Task: estimate the HSE06+BSE result for SiO2 in C2 (uniaxial strain ε = -1.5% along [100]).
Answer: binding energy of the first direct exciton 1.605 eV and index of refraction n at a wavelength of 589 nm accounting for electron-hole attraction 1.496
Experiment gives unstrained SiO2 (quartz, P3121) a refractive index of 1.54 (at 633 nm). Experiment gives unstrained SiO2 (α-quartz, P3121) an exciton binding energy of 0.6 eV (single crystal, approximate, absorption edge minus first exciton peak).

Task: estimate the r²SCAN+rVV10 result for the (0 1 0) surface plane of Ba5P4 in Pnma (P termination above 2 Ba).
Answer: E_surf 0.78 J m-2

Task: estimate the r²SCAN shifted to the HSE06 gap result for KAu(SO4)2 in P-1.
Answer: index of refraction at 49° to the b-axis for a wavelength of 589 nm 1.62, real part of the refractive index at 589 nm with the electric field 41° off the a axis 2.03 and index of refraction at 46° to the b-axis for a wavelength of 589 nm 2.08

Q: What does r2SCAN give for Ta8W2Mo in C2/m?
A: The imaginary part of the interband dielectric function at 0.5 eV is 97, the imaginary part of the interband dielectric function at 0.75 eV is 59, the imaginary part of the interband dielectric function at 1 eV is 36, the imaginary part of the interband dielectric function at 1.25 eV is 20, the imaginary part of the interband dielectric function at 1.5 eV is 15 and the imaginary part of the interband dielectric function at 2 eV is 18.

Q: What does r2SCAN give for Ni4Pd5Ag in P4/mmm?
A: The imaginary part of the interband dielectric function at 0.5 eV is 78, the imaginary part of the interband dielectric function at 0.75 eV is 42, the imaginary part of the interband dielectric function at 1 eV is 33, the imaginary part of the interband dielectric function at 1.25 eV is 32, the imaginary part of the interband dielectric function at 1.5 eV is 25 and the imaginary part of the interband dielectric function at 2 eV is 17.

Task: estimate the r2SCAN result for ZnS2C2N2 in C2/m.
Answer: net magnetization 0.00 μB per atom

Task: estimate the LDA result for Si3Ge2Sn in I-4m2.
Answer: E_f 0.07 eV/atom

Task: estimate the r²SCAN+U result for NiO in I4/m.
Answer: density ρ 4.62 g/cc and decomposition energy (negative if stable) 342 meV/atom
Experimentally, NiO (Fm-3m) has a density of 6.8 g/cm³ (crystallised).

Q: What does r2SCAN give for TaPt8 in I4/mmm?
A: The imaginary part of the interband dielectric function at 3 eV is 22 and the imaginary part of the interband dielectric function at 5 eV is 6.9.

Q: What does perturbation theory (r²SCAN) give for Ca2P2Se6 in P2_1/c (temperature: 300, bands: hse06, carriers: electrons, doping: 19)?
A: The electronic contribution to the dielectric constant as entered in AMSET is 6.1.

Q: What does r²SCAN+rVV10 give for CrSiSe3 in R-3 (at T = 600 K)?
A: The phonon frequency below which 50% of the heat is carried is 54 1/cm and the phonon frequency below which 90% of the heat is carried is 99 1/cm.

Task: estimate the HSE06 result for N on O's site next to interstitial H in MgO in Fm-3m (remark: N_O–H_i(+4) may not be converged).
Answer: (4+/+) defect level above the top of the valence band 0.06 eV and (4+/+) defect level below the bottom of the conduction band 6.49 eV